crystal	space group	case	theory	remark	result
dicesium disulfide	Immm	-	HSE06 hybrid DFT	-	electronic permittivity 2.90; refractive index 1.70; birefringence 0.081; reflectance below the gap 0.068; electronic polarisability 15.3 Å³ per formula unit
C₁₀H₆Cl₆N₂Zn	P4̄b2	-	r2SCAN+rVV10	without LO-TO splitting	highest zone-center phonon frequency 3205 cm⁻¹
BaAg₂GeAs	I4mm	-	r2SCAN meta-GGA	-	states at the Fermi level 0.24 per eV per atom
zincblende aluminum phosphide	-	self-trapped hole (STH)	r2SCAN meta-GGA	no self-trapped carrier was found	trapping energy 0.00 eV
magnesium metagermanate	P2₁/m	-	r2SCAN+rVV10	-	mean on site force constant (Mg) 195 N/m; mean on site force constant (Ge) 592 N/m; mean on site force constant (O) 279 N/m
HfZr2S4Se2	P-3m1	-	MACE-MPA-0+D3(BJ) (machine-learned potential)	-	formation energy -1.57 eV per atom
Mn2FeRh3	P4/mmm	-	r2SCAN meta-GGA	-	bulk modulus 192 GPa
MoRh6Si	P4/mmm	-	r2SCAN meta-GGA	-	density of states within about 0.2 eV of the Fermi level 0.605 states/eV per atom